Calculated properties

[PBEsol] Ga5N3As2 [R3m], external pressure of 2.5 GPa: cell volume per atom = 15.0 Å^3/atom
[r²SCAN+rVV10] Pt2CrO7 [P63mc]: formation energy = -0.87 eV atom⁻¹
[r²SCAN] Ba2Zn3 [Cmce]: width of the hyperbolic frequency range = 0.00 eV, average interband dielectric loss factor ε″ over the 800–2500 nm band = 40
[r²SCAN] Cs2PdF6 [Fm-3m]: high-frequency relative permittivity = 2.28, ionic contribution to the dielectric constant = 2.64, refr. index = 1.51, birefringence = 0.000, reflectance R (hν < Eg) = 0.041, electronic part of the polarisability (αel) = 13.0 Å³ per formula unit
[r²SCAN+rVV10] La2Mn3RhP4 [P-4m2], Cu_Mn (site 3 of 3), 1/9 substitution (remark: doubtful: the cells may be in different spin or electronic states, so their differences needn't come from the stated change): density of states within about 0.4 eV of the Fermi energy = 0.598 states/eV per atom, total magnetic moment per cell = 28.54 Bohr magnetons
[r²SCAN+SOC] Nb2OsPtSn2 [I-42d]: valence-band spin splitting = 5 meV, linear-in-k valence-band spin-splitting parameter = 0.21 eV Å, conduction-electron spin splitting = 0.00 meV
[GLLB-SC] Hf2ZrS3Se3 [P3m1]: hole effective mass mh* harmonically averaged over directions = 0.305 m_0
[PBEsol] TaW2 [Fd-3m]: density of states within about 0.2 eV of the Fermi energy = 0.920 states/eV per atom, G_Hill = 90.36 GPa, Young's modulus (Voigt–Reuss–Hill average) = 244.2 GPa, C11 = 365.1 GPa, C12 = 227.2 GPa, C44 = 108.3 GPa
[r²SCAN+rVV10] Fr2HBr [R-3m]: mh* (ab plane) = 4.2 m_0, effective hole mass along the crystallographic c axis = 7.5 m_0
[HSE06] Tl2BiOF5 [I4mm], using the Cs2BiOF5 cell parameters: frequency of the lowest Γ-point optical mode (negative values denote imaginary frequencies) = -50.19 cm-1
[r²SCAN] La2ScAlO6 [I4/m]: mass density = 6.16 g/cm^3, energy relative to the most stable decomposition products = 25 meV atom⁻¹, cohesive energy = 6.95 eV atom⁻¹
[r²SCAN+rVV10] C14H4N2O8Pb2 [C2/c]: electron occupation of the 2p subshell per oxygen atom = 4.7, centroid of the occupied O 2p PDOS (E_VBM = 0) = -3.04 eV, electron occupation of the 2p subshell per nitrogen atom = 3.5, centroid of the occupied N 2p PDOS (E_VBM = 0) = -4.52 eV, electron occupation of the 1s subshell per hydrogen atom = 0.7, centroid of the occupied H 1s PDOS (E_VBM = 0) = -6.00 eV
[HSE06] Sr4CrNb3O12 [Im-3m]: size of the largest magnetic moment inside any chromium atomic sphere = 2.36 Bohr magnetons, size of the largest magnetic moment inside any niobium atomic sphere = 0.29 Bohr magnetons
[r²SCAN+rVV10 with HSE06 band edges] monoclinic In6S7 (001)/orthorhombic MoO3 (100) junction: valence-band offset (film minus the substrate) = 2.82 eV, conduction-band offset (film minus the substrate) = 0.33 eV
[r²SCAN+U] CoMnTeO6 [P42nm]: Pugh's ductility index (B/G) = 2.00, longitudinal speed of sound = 7.52 km/s, transverse speed of sound = 4.12 km/s, average sound velocity = 4.59 km/s, θD = 626 K, lower limit of lattice thermal conductivity = 1.8 W/mK
[HSE06] Hf2AlN [R3m]: calculated E_gap = 0.00 eV
[r²SCAN] La2Rh3Al9 [Cmcm]: average La Bader charge = 1.23 e, average Rh Bader charge = -3.72 e, average Al Bader charge = 0.97 e
[r²SCAN] RbPu4O12 [C2/m]: energy above the convex hull = 115 meV atom⁻¹, cohesive energy = 5.45 eV atom⁻¹, mass density = 6.94 g/cm^3, SOC-corrected formation energy = -2.724 eV atom⁻¹
[HSE06+SOC] cubic HfO2 [Fm-3m], electrons: Seebeck coefficient S at T = 600 K and doping concentration 1e+18 cm⁻³ = -666 uV/K, Seebeck coefficient S at T = 600 K and doping concentration 1e+19 cm⁻³ = -468 uV/K, Seebeck coefficient S at T = 600 K and doping concentration 1e+20 cm⁻³ = -275 uV/K, Seebeck coefficient S at T = 600 K and doping concentration 1e+21 cm⁻³ = -120 uV/K
[HSE06] ScGaAl2N4 [Cm], uniaxial [001] strain of -3%: calculated E_gap = 4.44 eV
[r²SCAN+rVV10] SbSeBr [Pnma]: bromine electric field gradient (Vzz) = -20.2 ×10²¹ V/m², EFG asymmetry parameter η at the Br site = 0.43, unsigned quadrupole coupling constant (QCC) of Br = 151 MHz, max. NQR freq. (Br) = 77.8 MHz
[r²SCAN+U] Fe3GaO4F4 [Pm]: shear elastic modulus = 59 GPa, E = 158 GPa
[r²SCAN] Ti2Pd2Au [Cmcm]: percentage of the positive CTE contribution offset by negative-Grüneisen modes at room temperature (r2SCAN) = 0.00 %, mean linear thermal expansion coefficient at room temperature within the full quasi-harmonic approximation (r2SCAN) = 12.7 ppm/°C
[r²SCAN] HfPt2Ag [P4/mmm], neutral Pt_Hf, 32 atoms per supercell, pure elements as reference: ΔEf = 2.96 eV
[r²SCAN+U] Mn2NbV3O12 [P1]: single-crystal elastic constant C11 = 165 GPa, single-crystal elastic constant C12 = 55.3 GPa, single-crystal elastic constant C13 = 91.7 GPa, single-crystal elastic constant C22 = 122 GPa, single-crystal elastic constant C23 = 72.4 GPa, single-crystal elastic constant C33 = 233 GPa
[r²SCAN] CaBi2O5 [C2/c]: formation energy = -1.59 eV atom⁻¹
[PET-OMat-S (machine-learned potential)] Cd2Hg2SeTe3 [P-4m2], Zn_Hg, 1/8 substitution: substitution energy = -0.61 eV
[r²SCAN] Sc5Ni4Ge6 [Immm]: N_3d(EF) of Sc in states/(eV·Sc atom) = 0.45, N_3d(EF) of Ni in states/(eV·Ni atom) = 0.27, N_4s(EF) of Ge in states/(eV·Ge atom) = 0.007, N_4p(EF) of Ge in states/(eV·Ge atom) = 0.13
[r²SCAN] CaLa2Cu [P4/mmm]: calcium electric field gradient (Vzz) = -0.48 ×10²¹ V/m², EFG asymmetry parameter η at the Ca site = 0.00, unsigned quadrupole coupling constant (QCC) of Ca = 0.478 MHz, max. NQR freq. (Ca) = 0.102 MHz, lanthanum electric field gradient (Vzz) = 6.31 ×10²¹ V/m², EFG asymmetry parameter η at the La site = 0.00
[HSE06] Ra2FeThO6 [Fm-3m]: calculated spin-resolved band gap (one channel) = 3.56 eV
[SCAN+rVV10] AgCu2 [Cmcm]: density of states within about 0.4 eV of the Fermi energy = 0.290 states/eV per atom
[RPA+ on HSE06's orbitals] hexagonal boron nitride, hydrogen diffusing interstitially, q=-1 (remark: this method missed its lab check): Em in the (0 0 1) plane = 0.44 eV